DFT results

| formula | symmetry | theory | result |
|---|---|---|---|
| K3Sb | P63/mmc | PET-OMAD-S (machine-learned potential) | unit cell volume (8 atoms) 333.3 Å³; volume per atom 41.66 Å³ |
| Ag2PdCl4 (silver tetrachloropalladate) | Cmce | HSE06 | cell volume 691.6 Å³; number of atoms in the cell 28 |
| BaB6 (barium hexaboride) | Pm-3m | PBEsol | unit cell volume 76.56 Å³; number of formula units Z 1 |
| Ag2Zn5Al | I4/mmm | MACE-MPA-0 (machine-learned potential) | unit cell volume 249.9 Å³; number of formula units Z 2 |
| Ga3Al7Se15 | Cc | r²SCAN | unit cell volume (100 atoms) 2520 Å³; volume per atom 25.20 Å³ |
| Li2InSb | Fm-3m | HSE06 | conventional cell volume 337.8 Å³; number of atoms in the cell 16 |
| GeSb2Te4 | I-4m2 | PBEsol | unit-cell volume 429.9 Å³; number of formula units Z 2 |
| rock-salt rubidium fluoride | - | PBEsol | unit cell volume 176.5 Å³; number of atoms in the cell 8; volume per atom 22.07 Å³ |
| CaAgAuIn | F-43m | MACE-MPA-0 (machine-learned potential) | volume of the conventional unit cell (16 atoms) 350.7 Å³ |
| Mg6ZnO7 | R-3m | PBE | unit cell volume (hexagonal axes) 407.6 Å³; number of atoms in the cell 42 |
| AgMg2InS4 | Cmmm | r2SCAN+rVV10 | volume of the conventional unit cell 299.0 Å³; number of atoms in the cell 16 |
| Si4SO7 | R3 | PBEsol | volume of the unit cell (hexagonal axes, Z = 3) 326.3 Å³ |
| NaInS2 | R-3m | PBE | conventional cell volume (hexagonal axes) 259.4 Å³; number of atoms in the cell 12 |
| TiMo | Cmmm | PET-OMAD-S (machine-learned potential) | volume of the conventional unit cell 61.48 Å³; number of atoms in the cell 4 |
| TiCd3 | P-6m2 | r2SCAN+rVV10 | unit cell volume 79.20 Å³; number of formula units Z 1 |
| LiCaC2N | P1 | r²SCAN | cell volume V 65.25 Å³; number of atoms in the cell 5 |
| W2Be2C3 | P-6m2 | r²SCAN | conventional cell volume (14 atoms) 122.2 Å³ |
| NaCl-type hafnium carbide | - | SCAN | conventional cell volume (Z = 4) 98.25 Å³ |
| NiAlTaO6 | P42nm | r2SCAN+U | unit-cell volume 175.7 Å³; number of formula units Z 2 |
| VNi2P3 | Pnma | r²SCAN | cell volume (24 atoms) 301.7 Å³ |
| NaBaGaF6 | P312 | PET-MAD-S 1.6 (machine-learned potential) | unit-cell volume 144.6 Å³; number of formula units Z 1 |
| BaCaSb | P4/nmm | HSE06 | cell volume V (6 atoms) 224.1 Å³ |
| HfTaAl6 | P4/mmm | PBEsol | unit cell volume 129.8 Å³; number of atoms in the cell 8; volume per atom 16.22 Å³ |
| CaTi2Ir2 | I4/mmm | MACE-MPA-0 (machine-learned potential) | unit-cell volume 196.2 Å³; number of atoms in the cell 10 |
| CaPtH3 | Pm-3m | PBE | volume of the conventional unit cell (5 atoms) 52.35 Å³ |
| MgHg4Te5 | R3m | PBEsol | unit-cell volume (hexagonal axes, 30 atoms) 1028 Å³; volume per atom 34.28 Å³ |
| Ti5Si | R32 | r²SCAN | cell volume V (hexagonal axes) 291.1 Å³; number of formula units Z 3; volume per atom 16.17 Å³ |
| TiFeCoIn | F-43m | r²SCAN | conventional cell volume (16 atoms) 217.1 Å³; volume per atom 13.57 Å³ |
| SnHfS2Se2 | P2/m | r2SCAN+rVV10 | conventional cell volume 146.4 Å³; number of formula units Z 1 |
| Zn4S2SeTe | I-42m | PET-MAD-S 1.6 (machine-learned potential) | cell volume V (16 atoms) 359.4 Å³; volume per atom 22.46 Å³ |
| Li2CrF6 | P21/c | r2SCAN+U | conventional cell volume (Z = 2) 183.6 Å³; volume per atom 10.20 Å³ |
| CaIn4Pb5 | Cmmm | r²SCAN | unit cell volume (Z = 2) 577.4 Å³; volume per atom 28.87 Å³ |